Computed values

With r2SCAN+rVV10, we obtain for 1T'-tungsten(IV) telluride in P21/m a Bader partial charge averaged over W sites of 0.68 e and a Bader partial charge averaged over Te sites of -0.34 e.

With r2SCAN+rVV10, we obtain for RbCaInCl6 in P-31c a Bader partial charge averaged over Rb sites of 0.89 e, a Bader partial charge averaged over Ca sites of 1.60 e, a Bader partial charge averaged over In sites of 1.76 e and a Bader partial charge averaged over Cl sites of -0.71 e.